DFT results

crystal; space group; case; functional; remark; result
Al4Ni2PtRu (110) surface; P4mm; 10.6 Å thick layer; r²SCAN+rVV10; -; surface energy 1.96 J/m²
Ge3Ni4SbY2; P-4m2; -; r2SCAN; -; states at Fermi level with spin-orbit coupling 0.49 per eV per atom
LiCa2C3H; P4/mbm; -; r²SCAN with spin–orbit coupling; -; undoped Seebeck coefficient (900 K) 316 μV/K
GaMg2Pd2; C2/c; -; r2SCAN; -; resistivity times mean free path along worst axis 25.5 ×10⁻¹⁶ Ω m²
RuSc2Y; Cmcm; -; r2SCAN; -; "plasma frequency 2.18 eV; rms Fermi velocity 2.17 ×10⁵ m/s; resistivity times mean free path 24.5 ×10⁻¹⁶ Ω m²; lowest plasma frequency 1.69 eV; highest plasma frequency 2.44 eV; resistivity times mean free path along best axis 20.8 ×10⁻¹⁶ Ω m²"
AsIO5; Cc; -; r2SCAN; -; "field gradient Vzz (As) -1.91 ×10²¹ V/m²; field gradient's asymmetry (As) 0.24; quadrupole coupling size (As) 14.4 MHz; highest NQR line (As) 7.26 MHz; field gradient Vzz (I) -78.4 ×10²¹ V/m²; field gradient's asymmetry (I) 0.11"
Ti4InGa5; P4/m; -; r2SCAN; -; "interband ε2 (0.5 eV) 59; interband ε2 (0.75 eV) 35; interband ε2 (1 eV) 27; interband ε2 (1.25 eV) 28; interband ε2 (1.5 eV) 24; interband ε2 (2 eV) 19"
La4O4SSe2; Amm2; -; r2SCAN; -; "strongest Raman line 212 cm-1; strongest Raman line percent of area 69; strongest Raman line efficiency 59000 ×10⁻⁹ per cm per sr; total Raman efficiency 86000 ×10⁻⁹ per cm per sr; mean electronic permittivity 6.50"
Ge2TeSe; R3m; -; r²SCAN+rVV10; -; "mean on site force constant (Ge) 83 N/m; mean on site force constant (Te) 107 N/m; mean on site force constant (Se) 72 N/m"
O8TaTi2Y; I-4m2; -; PBEsol; -; "lowest optical phonon at the zone centre (negative if imaginary) 100.0 cm⁻¹; mean electronic relative permittivity 5.216; mean lattice thermal conductivity at 300 K 3.610 W/(m K); lattice thermal conductivity across the c axis at 300 K 3.455 W/(m K); lattice thermal conductivity along the c axis at 300 K 3.919 W/(m K); mean lattice thermal conductivity at 300 K with a single isotope of each element 3.612 W/(m K)"
Li3Pd4Sb; I4/mmm; -; r2SCAN; -; "field gradient Vzz (Pd) -1.88 ×10²¹ V/m²; field gradient's asymmetry (Pd) 0.43; quadrupole coupling size (Pd) 30.1 MHz; highest NQR line (Pd) 8.72 MHz; field gradient Vzz (Sb) 5.37 ×10²¹ V/m²; field gradient's asymmetry (Sb) 0.00"
As2Ba2Ca; P2_1/c; -; r²SCAN+rVV10; -; "electrons per atom (filled shells, Ba 5p) 6.0; band centre from the valence band top (filled shells, Ba 5p) -13.07 eV; electrons per atom (filled shells, As 4s) 1.8; band centre from the valence band top (filled shells, As 4s) -8.80 eV; electrons per atom (filled shells, As 4p) 5.0; band centre from the valence band top (filled shells, As 4p) -0.77 eV"
Ni2IrInB; P4/mmm; -; r2SCAN; -; "reflectance (450 nm) 40 %; reflectance (550 nm) 51 %; reflectance (633 nm) 55 %; reflectance (650 nm) 55 %"
Ge2Na2O7Zr (1-10) surface; P-1; top layer O, then O and Na, from the bulk band edges; HSE06; -; surface ionization energy 7.59 eV
AgPd5Se; P4/mmm; -; PET-OMat-S (machine-learned potential); -; "elastic constant C44 42.75 GPa; Poisson's ratio (Hill average) 0.373; longitudinal speed of sound in a polycrystal 4.171 km/s; transverse speed of sound in a polycrystal 1.880 km/s; elastic Debye temperature 247.4 K"
half-Heusler NiSbTi; -; -; r2SCAN; -; "rms displacement along one axis at 0 K (Ti) 0.045 Å; rms displacement along one axis at 0 K (Ni) 0.044 Å; rms displacement along one axis at 0 K (Sb) 0.034 Å"
CaNiSi2; R-3m; -; optB86b-vdW; -; "density of states within about 0.2 eV of the Fermi level 0.297 states/eV per atom; mean Fermi velocity 6.943 10⁵ m/s"
tetragonal GeO2 (110)/InAs (110) stack; -; -; r²SCAN+rVV10 with HSE06 band edges; -; "valence offset (film less substrate) -2.78 eV; conduction offset (film less substrate) 0.68 eV"
chalcopyrite lithium indium ditelluride; -; carriers: electrons; PBEsol, with HSE06's band energies; -; "acoustic phonons' share of the electrons' resistance, to the nearest 5% 0.00 %; electrons' density-of-states mass on HSE06's bands 0.24 mₑ"
Hf2CN4; P-3m1; -; r2SCAN; -; "elastic constant C13 118.8 GPa; elastic constant C33 356.0 GPa; elastic constant C44 13.53 GPa; Poisson's ratio (Hill average) 0.418; longitudinal speed of sound in a polycrystal 5.234 km/s; transverse speed of sound in a polycrystal 1.966 km/s"
Y3AgSiS7; P63; at 600 K; r2SCAN; -; "median free path (heat carriers) 8.5 nm; median speed (heat carriers) 2.5 km/s; median lifetime (heat carriers) 3.4 ps"
stannite-type CZGS; -; -; r2SCAN; -; "field gradient Vzz (Cu) -1.66 ×10²¹ V/m²; field gradient's asymmetry (Cu) 0.00; quadrupole coupling size (Cu) 8.81 MHz; highest NQR line (Cu) 4.41 MHz; field gradient Vzz (Zn) 2.18 ×10²¹ V/m²; field gradient's asymmetry (Zn) 0.00"
I2K; C2/m; -; r2SCAN; -; "lowest optical phonon at the zone centre (negative if imaginary) 14.10 cm⁻¹; mean electronic relative permittivity 3.841; long-wavelength refractive index (mean over directions) 1.960"
Ga2S2Te; I4_1md; -; PBEsol; -; calculated band gap 1.99 eV
Ca5Mg (110) surface; P4/mmm; 8.4 Å thick layer; HSE06; doubtful: it includes the strain energy of another functional's geometry; surface energy 0.49 J/m²
CaNi(AsO4)(OH); P212121; -; r²SCAN+U; -; "largest spin moment within a sphere 1.68 μB; mean spin splitting in the top 1 eV of filled states 0.004 eV; mean spin splitting in the bottom 1 eV of empty states 0.012 eV; best other order less best altermagnet 2.0 meV per magnetic atom"
AlGa4InN6; Cmmm; under uniaxial strain of -0.8% in the [001] direction; r2SCAN; -; lowest optical phonon at the zone centre (negative if imaginary) 101.3 cm⁻¹
GePt5; C2/m; -; r2SCAN; -; "mean Bader basin volume (Pt) 16.1 Å³; mean Bader basin volume (Ge) 11.8 Å³"
Ag2CaGaZn; Imm2; -; r2SCAN; -; "electrons per atom (filled shells, Ga 4p) 2.9; band centre from the Fermi level (filled shells, Ga 4p) -2.59 eV"
La3MoO7; Pmn2_1; -; r²SCAN+U; -; "effective density of valence states at 300 K 9.9e+19 per cm³; distance to the next valence band of its spin 0.00 eV; distance to the valence top of the other spin 1.56 eV"
B4PAs2Sb; Pmm2; +1% biaxial strain in the (100) plane; GFN1-xTB (tight binding); -; "energy relative to the unstrained cell 2.987 meV/atom; mean in-plane stress, positive in tension 3.450 GPa"
Al2MgTe4 (101) surface; I-4; -; r2SCAN; -; surface energy 0.47 J/m²